Simulation summary

Calculations on Lu6TeSSe [Cm] with PBEsol yield a Lu-site bond distance averaged over the first neighbor shell of 3.024 Å.